{"formula": "CoHf2Sb", "sg": "P21/m", "xc": "r²SCAN+rVV10", "volume of the unit cell (Z = 2) [Å³]": 152.2}
{"formula": "stannite Cu2GeHgTe4", "sg": "I-42m", "xc": "PET-OMAD-S (machine-learned potential)", "cell volume V (16 atoms) [Å³]": 450.9, "volume per atom [Å³]": 28.18}
{"formula": "Hg5PdPr", "sg": "P4/mmm", "xc": "r²SCAN", "cell volume V [Å³]": 169.7, "number of formula units Z": 1}
{"formula": "delafossite PdCoO2", "sg": "R-3m", "xc": "PBE", "volume of the conventional unit cell (hexagonal axes) [Å³]": 126.5, "number of formula units Z": 3}
{"formula": "LiBH4", "sg": "I-42m", "xc": "r²SCAN", "conventional cell volume (Z = 2) [Å³]": 91.44, "volume per atom [Å³]": 7.620}
{"formula": "beta-gallium selenide", "sg": "P63/mmc", "xc": "r²SCAN+D4", "unit cell volume [Å³]": 197.5, "number of atoms in the cell": 8}
{"formula": "IInS4Sb2", "sg": "C2/m", "xc": "r²SCAN+rVV10", "conventional cell volume [Å³]": 407.5, "number of atoms in the cell": 16}
{"formula": "BC2Sc2", "sg": "I4/mmm", "xc": "PBEsol", "volume of the conventional unit cell [Å³]": 115.6, "number of formula units Z": 2}
{"formula": "WTa4", "sg": "C2/m", "xc": "PBEsol", "unit cell volume [Å³]": 172.0, "number of formula units Z": 2}
{"formula": "Al5P3As2", "sg": "C2", "xc": "AM05", "unit cell volume (20 atoms) [Å³]": 429.2}
{"formula": "D023 zirconium trialuminide", "sg": "I4/mmm", "xc": "EAM (force field)", "conventional cell volume [Å³]": 295.5, "number of formula units Z": 4}
{"formula": "BiGePSnZn", "sg": "P1", "xc": "r²SCAN", "unit cell volume (5 atoms) [Å³]": 124.9}
{"formula": "CdMgS2", "sg": "Pmmn", "xc": "r²SCAN", "cell volume (8 atoms) [Å³]": 152.3}
{"formula": "Co4CuAl5", "sg": "R-3m", "xc": "PBEsol", "unit cell volume (hexagonal axes) [Å³]": 347.4, "number of atoms in the cell": 30, "volume per atom [Å³]": 11.58}
{"formula": "AgErGe", "sg": "P-62m", "xc": "r²SCAN", "unit cell volume (9 atoms) [Å³]": 180.5, "volume per atom [Å³]": 20.06}
{"formula": "Sr2PtIn6", "sg": "P-3m1", "xc": "PBEsol", "unit cell volume [Å³]": 228.8, "number of atoms in the cell": 9}